compound  space group  functional  unit-cell volume (hexagonal axes, Z = 3) [Å³]
rhombohedral AgBiTe2 (silver bismuth ditelluride)  R-3m  r2SCAN  355.8